hexagonal TaNiZn in P-62m by DFT-r2SCAN -> DOS at E_F 0.45 per eV per atom
orthorhombic TmPtGe2 in Immm by DFT-r2SCAN -> DOS at E_F 0.26 per eV per atom
tetragonal BaTi2As2 in I4/mmm by DFT-r2SCAN -> DOS at E_F 0.80 per eV per atom
monoclinic Cu2Si2AsP3 in C2 by DFT-r2SCAN -> DOS at E_F 0.52 per eV per atom
La3SbP in Pnma by r²SCAN+rVV10 -> DOS at E_F 0.51 per eV per atom
VCrPt6 in P-6m2 by DFT-r2SCAN -> DOS at E_F 1.30 per eV per atom
hexagonal Ta5Si3N in P6_3/mcm by DFT-r2SCAN -> DOS at E_F 0.33 per eV per atom
cubic Gd3ZnO in Pm-3m by DFT-r2SCAN -> DOS at E_F 0.52 per eV per atom
orthorhombic Ag3Zn2In in Pmmn by DFT-r2SCAN -> DOS at E_F 0.23 per eV per atom
orthorhombic Pd7Te4 in P2_12_12 by DFT-r2SCAN -> DOS at E_F 0.45 per eV per atom
cubic YScRhPd in F-43m by DFT-r2SCAN -> DOS at E_F 0.53 per eV per atom
TaRu in Pmma by DFT-r2SCAN -> DOS at E_F 0.45 per eV per atom
Sc5Co2IrIn2 in P4/mbm by DFT-r2SCAN -> DOS at E_F 0.53 per eV per atom
hexagonal CrNi7 in P-6m2 by DFT-r2SCAN -> DOS at E_F 1.33 per eV per atom
hexagonal SnTaS2 in P6_3/mmc by DFT-r2SCAN -> DOS at E_F 0.25 per eV per atom
monoclinic VFe2Pd6 in C2/m by DFT-r2SCAN -> DOS at E_F 0.74 per eV per atom